DFT results

formula	symmetry	functional	result
BiRh2Se2	No. 11	r2SCAN meta-GGA	electron occupation of the 6s subshell per bismuth atom 1.8; occupied Bi 6s band center relative to the Fermi level -11.41 eV; electron occupation of the 6p subshell per bismuth atom 3.0; occupied Bi 6p band center relative to the Fermi level -3.50 eV; electron occupation of the 4d subshell per rhodium atom 8.2; occupied Rh 4d band center relative to the Fermi level -2.80 eV
LaMgFe2Al7	No. 55	r2SCAN meta-GGA	electron occupation of the 3p subshell per aluminum atom 2.2; occupied Al 3p band center relative to the Fermi level -3.36 eV